## tetragonal Pd₈SbP (space group P-4)
DFT-r2SCAN results
total magnetic moment: 0.00 μB/formula unit

## rhombohedral BaSr₅As₃ (space group R-3)
DFT-r2SCAN results
remark: the magnetic order is undecided
total magnetic moment: 1.20 μB/formula unit